First-principles data

Q: What does r²SCAN give for perovskite SrIrO3?
A: The vib. free energy (50 K) is 55 meV per atom, the vib. free energy (100 K) is 53 meV per atom, the vib. free energy (200 K) is 41 meV per atom, the vib. free energy (298 K) is 20 meV per atom, the vib. free energy (600 K) is -80 meV per atom and the vib. free energy (1000 K) is -270 meV per atom.

Q: What does r2SCAN+U give for Mg2MnNb2O8 in C2/c?
A: The vib. free energy (50 K) is 70 meV per atom, the vib. free energy (100 K) is 69 meV per atom, the vib. free energy (200 K) is 62 meV per atom, the vib. free energy (298 K) is 47 meV per atom, the vib. free energy (600 K) is -33 meV per atom and the vib. free energy (1000 K) is -194 meV per atom.